Q: What does r2SCAN meta-GGA give for Sr6YAl(BO3)6 (space group R-3, #148)?
A: The wavenumber of the most intense Raman band is 950 cm⁻¹, the area percentage of the strongest Raman peak is 26, the scattering efficiency of the strongest Raman line is 22 ×10⁻⁹ per cm per sr, the total Raman scattering efficiency S is 84 ×10⁻⁹ per cm per sr and the average electronic dielectric constant is 3.01.

Q: What does r2SCAN meta-GGA give for LiTl3Mo2O8 (space group P63mc, #186)?
A: The wavenumber of the most intense Raman band is 323 cm⁻¹, the area percentage of the strongest Raman peak is 16, the scattering efficiency of the strongest Raman line is 160 ×10⁻⁹ per cm per sr, the total Raman scattering efficiency S is 1000 ×10⁻⁹ per cm per sr and the average electronic dielectric constant is 3.95.

Task: estimate the r2SCAN meta-GGA result for InGeF7 (space group P21, #4).
Answer: wavenumber of the most intense Raman band 121 cm⁻¹, area percentage of the strongest Raman peak 17, scattering efficiency of the strongest Raman line 15 ×10⁻⁹ per cm per sr, total Raman scattering efficiency S 86 ×10⁻⁹ per cm per sr and average electronic dielectric constant 2.31

Task: estimate the r2SCAN meta-GGA result for MgZn2WO6 (space group R3, #146).
Answer: wavenumber of the most intense Raman band 828 cm⁻¹, area percentage of the strongest Raman peak 30, scattering efficiency of the strongest Raman line 470 ×10⁻⁹ per cm per sr, total Raman scattering efficiency S 1600 ×10⁻⁹ per cm per sr and average electronic dielectric constant 4.63

Q: What does r2SCAN meta-GGA give for BaSrAg2Te2F2 (space group P4mm)?
A: The wavenumber of the most intense Raman band is 71 cm⁻¹, the area percentage of the strongest Raman peak is 43, the scattering efficiency of the strongest Raman line is 590 ×10⁻⁹ per cm per sr, the total Raman scattering efficiency S is 1400 ×10⁻⁹ per cm per sr and the average electronic dielectric constant is 5.68.

Task: estimate the r2SCAN meta-GGA result for Heusler YPd2Pb.
Answer: wavenumber of the most intense Raman band 54 cm⁻¹

Task: estimate the r2SCAN+rVV10 and r2SCAN result for ZnGaAlTe4 (space group I-4, #82).
Answer: wavenumber of the most intense Raman band 107 cm⁻¹, area percentage of the strongest Raman peak 43, scattering efficiency of the strongest Raman line 5700 ×10⁻⁹ per cm per sr, total Raman scattering efficiency S 13000 ×10⁻⁹ per cm per sr and average electronic dielectric constant 8.27

Task: estimate the r2SCAN meta-GGA result for cubic double perovskite strontium aluminum niobate.
Answer: wavenumber of the most intense Raman band 849 cm⁻¹, area percentage of the strongest Raman peak 51, scattering efficiency of the strongest Raman line 290 ×10⁻⁹ per cm per sr, total Raman scattering efficiency S 570 ×10⁻⁹ per cm per sr and average electronic dielectric constant 4.24

Task: estimate the r2SCAN meta-GGA result for CsUO3Cl (space group P21/m, #11).
Answer: wavenumber of the most intense Raman band 795 cm⁻¹, area percentage of the strongest Raman peak 30, scattering efficiency of the strongest Raman line 320 ×10⁻⁹ per cm per sr, total Raman scattering efficiency S 1100 ×10⁻⁹ per cm per sr and average electronic dielectric constant 3.30

Q: What does r2SCAN+rVV10 and r2SCAN give for SrLa2Te4 (space group I-42d, #122)?
A: The wavenumber of the most intense Raman band is 85 cm⁻¹, the area percentage of the strongest Raman peak is 33, the scattering efficiency of the strongest Raman line is 1700 ×10⁻⁹ per cm per sr, the total Raman scattering efficiency S is 5000 ×10⁻⁹ per cm per sr and the average electronic dielectric constant is 9.28.

Task: estimate the r2SCAN meta-GGA result for Ca4AsPO (space group I4mm, #107).
Answer: wavenumber of the most intense Raman band 134 cm⁻¹, area percentage of the strongest Raman peak 47, scattering efficiency of the strongest Raman line 200 ×10⁻⁹ per cm per sr, total Raman scattering efficiency S 430 ×10⁻⁹ per cm per sr and average electronic dielectric constant 6.70

Q: What does r2SCAN meta-GGA give for Ba4Nb2O9 (space group P63/m, #176)?
A: The wavenumber of the most intense Raman band is 55 cm⁻¹, the area percentage of the strongest Raman peak is 18, the scattering efficiency of the strongest Raman line is 130 ×10⁻⁹ per cm per sr, the total Raman scattering efficiency S is 700 ×10⁻⁹ per cm per sr and the average electronic dielectric constant is 3.76.